Simulation summary

According to r2SCAN+U, potassium tetrafluorocuprate(II) (Cmce) has a magnetisation of 0.11 T.

At the hybrid DFT (HSE06) level, Ca2AsPO7 (Cm) shows an electronic permittivity of 2.67, a refractive index of 1.63, a birefringence of 0.032, a reflectance below the gap of 0.058 and an electronic polarisability of 12.8 Å³ per formula unit.

According to r2SCAN with HSE06 band edges, the nitrogen self-interstitial in yttrium carbodiimide (R-3c) (remark: further charges may be stable) has a transition level above valence band (+1/-1) of 2.74 eV, a transition level below conduction band (+1/-1) of 2.48 eV and a transition level above valence band (-1/-3) of 4.88 eV.

At the r2SCAN+rVV10 level, Zn6SeSTe4 (I222) shows a formation energy of -0.5 eV/atom.

According to DFT-PBEsol, Ti4N2O5 (I4cm) (at the lattice parameters of Zr4N2O5) has a calculated band gap of 1.5 eV.

According to r2SCAN+rVV10, RbPbPaS4 (rubidium lead protactinium sulfide) (Imma) has a hole mass (along b) of 0.49 m_e, a hole mass (along c) of 0.81 m_e and a hole mass (along a) of 0.88 m_e.

According to r2SCAN+rVV10, Ba8SbAs3Br4 (R-3m) has an energy above hull of 14 meV/atom, a cohesive energy of 4.09 eV/atom, a density of 4.70 g/cm³ and a formation energy with spin-orbit coupling of -1.860 eV/atom.

At the DFT (r2SCAN) level, the Sc-Ta-Co compound Sc2TaCo3 (Cmmm) shows a states at the Fermi level per eV per atom of its element (Sc 3d) of 0.24, a states at the Fermi level per eV per atom of its element (Ta 5d) of 0.48 and a states at the Fermi level per eV per atom of its element (Co 3d) of 0.14.

At the DFT-PBEsol level, the Ti-In compound Ti7In4 (R-3m) (+0.5% axial strain in the [0001] direction) (remark: doubtful) shows a largest spin moment on one atom of 0.255 μB.

At the DFT (r2SCAN) level, the Nb-Pd-Al compound Nb2PdAl (P4/mmm) shows an interband ε2 (3 eV) of 13 and an interband ε2 (5 eV) of 8.3.

According to MACE-MPA-0 (machine-learned potential), Al4Ga2SbAs5 (R3) has a volume of 24 Å³/atom.

At the hybrid DFT (HSE06) level, the (010) facet of zinc arsenate (P21/c) (outermost layer half a layer of Zn, subsurface O, from the bulk band edges) shows a surface electron affinity of 3.9 eV.

At the r2SCAN + spin-orbit coupling level, coccinite (mercuric iodide) shows a undoped Seebeck coefficient (a, 600 K) of -650 μV/K, a undoped Seebeck coefficient (a, 900 K) of -474 μV/K, a undoped Seebeck coefficient (c, 600 K) of -770 μV/K and a undoped Seebeck coefficient (c, 900 K) of -576 μV/K.

At the DFT (r2SCAN) level, Ba3LuRuIrO9 (P63mc) shows a distance to the next valence band of its spin of 0.00 eV.

According to DFT (r2SCAN), LaAl(BO3)2 (R-3) (at a temperature of 600 K) has a frequency below which heat is carried in 100 nm grains (50%) of 96 cm-1 and a frequency below which heat is carried in 100 nm grains (90%) of 429 cm-1.

According to dielectric-dependent PBE0, a-In0.8Si0.2O1.6 on Si (remark: a learned potential made the glass; this method failed its lab check) has a calculated insulator gap of 3.498 eV.

According to DFT (r2SCAN), the La-Au-In compound LaAu5In (I-4m2) has an electrons per atom (filled shells, In 5s) of 1.3, a band centre from the Fermi level (filled shells, In 5s) of -6.32 eV, an electrons per atom (filled shells, In 5p) of 2.4 and a band centre from the Fermi level (filled shells, In 5p) of -3.99 eV.

At the r2SCAN with HSE06 band edges level, Ta3Ni on amorphous SiO2 (remark: a learned potential made the glass; doubtful) shows a hole barrier of 5.115 eV.

According to DFT (r2SCAN), La2Fe2Ge2C (C2/m) (remark: metallic, and in good metals electrons carry most of the heat) has a bulk over shear modulus of 1.63, a longitudinal sound speed of 4.67 km/s, a transverse sound speed of 2.71 km/s, a mean sound speed of 3.01 km/s, a Debye temperature of 335 K and a minimum lattice thermal conductivity of 0.79 W/(m K).

According to DFT (r2SCAN), NH4Ho(SO4)2·H2O (P21/c) (remark: 4f levels left out) has an energy above hull of 0.0 meV/atom and a density of 3.46 g/cm³.

At the r2SCAN+rVV10 level, LiAg7Cd4Si4Te8Se8 (P1) shows a bulk modulus of 44 GPa.

At the r2SCAN+rVV10 level, HgSiPH (P3m1) shows a volume of 21 Å³/atom.

At the DFT-PBEsol level, PInO3 (Pnma) shows a mean electron effective mass of 1.60 m_e.

At the r2SCAN with HSE06 band edges level, an arsenic monovacancy in SrCuAs (strontium copper arsenide) (P63/mmc) (under the most favorable growth conditions for the defect) (remark: further charges may be stable) shows a formation energy with Fermi level at valence band top (charge +2) of 2.99 eV, a formation energy with Fermi level at valence band top (charge +1) of 2.22 eV and a formation energy with Fermi level at valence band top (charge 0) of 2.73 eV.

According to r2SCAN+rVV10, Tl2(OH)Br (P21/m) has an electrons per atom (filled shells, Tl 6s) of 1.8, a band centre from the valence band top (filled shells, Tl 6s) of -3.65 eV, an electrons per atom (filled shells, Tl 6p) of 0.8, a band centre from the valence band top (filled shells, Tl 6p) of -2.83 eV, an electrons per atom (filled shells, O 2p) of 4.9 and a band centre from the valence band top (filled shells, O 2p) of -2.92 eV.

According to EAM (force field), MoSi2-type Au2Al (I4/mmm) has a volume of 17 Å³/atom.

According to Boltzmann equation in PET-MAD, on a structure that the potential relaxed and DFT didn't, LiGaSn2N4 (lithium gallium tin nitride) (I-42m) (temperature: 300) has a share of the heat-carrying phonons' scattering that is by four-phonon collisions at 300 K by the Boltzmann equation in a learned potential of 3.4 %, a free path beyond which half of the heat is carried at 300 K by the Boltzmann equation in a learned potential of 163.8 nm, a lattice thermal conductivity along a at 300 K by the Boltzmann equation in a learned potential of 49.00 W/(m K), a lattice thermal conductivity along b at 300 K by the Boltzmann equation in a learned potential of 49.00 W/(m K) and a lattice thermal conductivity along c at 300 K by the Boltzmann equation in a learned potential of 39.45 W/(m K).

According to DFT (r2SCAN), SrCaCuSi3 (strontium calcium copper silicide) (Fmmm) has a bulk modulus of 70 GPa.

At the PET-OMat-S (machine-learned potential) level, the Sr-Mg-In-Ga compound SrMg6InGa (P4mm) shows a formation energy of -0.2 eV/atom.

At the r2SCAN+D3(BJ) level, Al4SeS3H4 (P1) (remark: doubtful) shows a hole mass (harmonic mean over directions) of 2.638 m_e.

According to DFT (r2SCAN), the Cr-Pd-Cu compound CrPd14Cu (P4/mmm) has a formation energy of -0.1 eV/atom.

At the r2SCAN+rVV10 level, Rb3SbS3 (P213) shows a field gradient Vzz (Sb) of -26.5 ×10²¹ V/m², a field gradient's asymmetry (Sb) of 0.00, a quadrupole coupling size (Sb) of 348 MHz, a highest NQR line (Sb) of 105 MHz, a field gradient Vzz (S) of 14.6 ×10²¹ V/m² and a field gradient's asymmetry (S) of 0.11.